Calculated properties

crystal & symmetry & theory & result \\
\hline
BaAgScTe3 & Cmcm & r²SCAN+rVV10 & cell volume 727.0 Å³; number of atoms in the cell 24; volume per atom 30.29 Å³ \\
MoO₃ & Cmcm & r²SCAN+rVV10 & volume of the unit cell (16 atoms) 195.5 Å³; volume per atom 12.22 Å³ \\